Calculated properties

When InAgGeS4 (I-4, #82) is calculated with r²SCAN+rVV10, the average on-site force constant of Ag is 51 N/m, the average on-site force constant of In is 160 N/m, the average on-site force constant of Ge is 258 N/m and the average on-site force constant of S is 144 N/m.

We ran r2SCAN on ordered Mg0.8Cd0.2S (P3m1, #156) and found that its average on-site force constant of Mg is 110 N/m, its average on-site force constant of Cd is 105 N/m and its average on-site force constant of S is 125 N/m.

When PdH2S4O14 (P2_1/c, #14) is calculated with r²SCAN+rVV10, the average on-site force constant of Pd is 196 N/m, the average on-site force constant of H is 198 N/m, the average on-site force constant of S is 1229 N/m and the average on-site force constant of O is 409 N/m.

When UCs2Cl6 (P-3m1, #164) is calculated with r²SCAN+U, the average on-site force constant of Cs is 17 N/m, the average on-site force constant of U is 255 N/m and the average on-site force constant of Cl is 54 N/m.

We ran r²SCAN+rVV10 on SnBi4Te7 (P-3m1, #164) and found that its average on-site force constant of Bi is 70 N/m, its average on-site force constant of Sn is 47 N/m and its average on-site force constant of Te is 67 N/m.

We ran r2SCAN on Mg5Si2O8F2 (P2_1/c, #14) and found that its average on-site force constant of Mg is 175 N/m, its average on-site force constant of Si is 771 N/m, its average on-site force constant of O is 305 N/m and its average on-site force constant of F is 114 N/m.

We ran r2SCAN on ZrCa6S8 (Fm-3m, #225) and found that its average on-site force constant of Ca is 90 N/m, its average on-site force constant of Zr is 166 N/m and its average on-site force constant of S is 102 N/m.

We ran r2SCAN on skutterudite RhSb3 and found that its average on-site force constant of Rh is 223 N/m and its average on-site force constant of Sb is 156 N/m.

When ZnGeN2 (I-42d) is calculated with r2SCAN, the average on-site force constant of Zn is 166 N/m, the average on-site force constant of Ge is 445 N/m and the average on-site force constant of N is 314 N/m.

We ran r2SCAN on MnSiN2 (Pna2_1, #33) and found that its average on-site force constant of Mn is 152 N/m, its average on-site force constant of Si is 530 N/m and its average on-site force constant of N is 356 N/m.

When C2H7GdO8S (P-1, #2) is calculated with r²SCAN+rVV10, the average on-site force constant of Gd is 220 N/m, the average on-site force constant of H is 247 N/m, the average on-site force constant of C is 871 N/m, the average on-site force constant of O is 427 N/m and the average on-site force constant of S is 1231 N/m.

When Ni6Lu3Si2 (Im-3m, #229) is calculated with r2SCAN, the average on-site force constant of Lu is 131 N/m, the average on-site force constant of Ni is 135 N/m and the average on-site force constant of Si is 156 N/m.

When beta-CrPO4 (Cmcm, #63) is calculated with r²SCAN+U, the average on-site force constant of Cr is 353 N/m, the average on-site force constant of P is 990 N/m and the average on-site force constant of O is 366 N/m.

When CsSmCdSe3 (Cmcm) is calculated with r²SCAN+rVV10, the average on-site force constant of Cs is 25 N/m, the average on-site force constant of Sm is 104 N/m, the average on-site force constant of Cd is 101 N/m and the average on-site force constant of Se is 91 N/m.

When MgP2 (P4_32_12, #96) is calculated with r2SCAN, the average on-site force constant of Mg is 96 N/m and the average on-site force constant of P is 187 N/m.

We ran r2SCAN on Mg2Pt (I4/mcm) and found that its average on-site force constant of Mg is 78 N/m and its average on-site force constant of Pt is 136 N/m.

When CoEuOS (P6_3mc, #186) is calculated with r2SCAN, the average on-site force constant of Eu is 132 N/m, the average on-site force constant of Co is 142 N/m, the average on-site force constant of O is 149 N/m and the average on-site force constant of S is 125 N/m.

We ran r²SCAN+U on Mg6CoMnO8 (P4/mmm) and found that its average on-site force constant of Mg is 170 N/m, its average on-site force constant of Co is 207 N/m, its average on-site force constant of Mn is 200 N/m and its average on-site force constant of O is 180 N/m.

When Al2Cd3Si3O12 (Ia-3d, #230) is calculated with r2SCAN, the average on-site force constant of Cd is 155 N/m, the average on-site force constant of Al is 285 N/m, the average on-site force constant of Si is 679 N/m and the average on-site force constant of O is 294 N/m.

We ran r2SCAN on MgLa2SiO6 (R-3, #148) and found that its average on-site force constant of La is 190 N/m, its average on-site force constant of Mg is 216 N/m, its average on-site force constant of Si is 447 N/m and its average on-site force constant of O is 216 N/m.

When vacancy-ordered double perovskite Cs2SnCl6 (Fm-3m) is calculated with r²SCAN+rVV10, the average on-site force constant of Cs is 28 N/m, the average on-site force constant of Sn is 254 N/m and the average on-site force constant of Cl is 72 N/m.

We ran r2SCAN on Mg2AsN3 (Cmc2_1, #36) and found that its average on-site force constant of Mg is 175 N/m, its average on-site force constant of As is 578 N/m and its average on-site force constant of N is 294 N/m.

We ran r²SCAN+rVV10 on BiCa2Ba2SbO (I4mm, #107) and found that its average on-site force constant of Ba is 64 N/m, its average on-site force constant of Ca is 79 N/m, its average on-site force constant of Bi is 74 N/m, its average on-site force constant of Sb is 75 N/m and its average on-site force constant of O is 65 N/m.

We ran r2SCAN on Sb2P3O12 (R-3, #148) and found that its average on-site force constant of Sb is 470 N/m, its average on-site force constant of P is 978 N/m and its average on-site force constant of O is 341 N/m.

When Zn(NH3)CO3 (Pna2_1, #33) is calculated with r²SCAN+rVV10, the average on-site force constant of Zn is 198 N/m, the average on-site force constant of C is 909 N/m, the average on-site force constant of O is 411 N/m, the average on-site force constant of N is 832 N/m and the average on-site force constant of H is 269 N/m.

We ran r2SCAN on enargite-type Cu3PS4 and found that its average on-site force constant of Cu is 70 N/m, its average on-site force constant of P is 283 N/m and its average on-site force constant of S is 165 N/m.

We ran r²SCAN+rVV10 on HfBa4S6 (R-3c, #167) and found that its average on-site force constant of Ba is 76 N/m, its average on-site force constant of Hf is 173 N/m and its average on-site force constant of S is 91 N/m.

When BiCsO2 (C2/c, #15) is calculated with r2SCAN, the average on-site force constant of Cs is 36 N/m, the average on-site force constant of Bi is 277 N/m and the average on-site force constant of O is 133 N/m.

We ran r²SCAN+rVV10 on 2H graphite (C) and found that its average on-site force constant of C is 772 N/m.

When EuPdP (P63/mmc) is calculated with r2SCAN, the average on-site force constant of Eu is 77 N/m, the average on-site force constant of Pd is 116 N/m and the average on-site force constant of P is 119 N/m.

When Ta3SnS6 (P6_3/mcm, #193) is calculated with r2SCAN, the average on-site force constant of Sn is 40 N/m, the average on-site force constant of Ta is 306 N/m and the average on-site force constant of S is 182 N/m.

When C2H10Li2N2O8S2 (C2/c, #15) is calculated with r²SCAN+rVV10, the average on-site force constant of Li is 83 N/m, the average on-site force constant of C is 848 N/m, the average on-site force constant of O is 360 N/m, the average on-site force constant of N is 985 N/m, the average on-site force constant of H is 248 N/m and the average on-site force constant of S is 1245 N/m.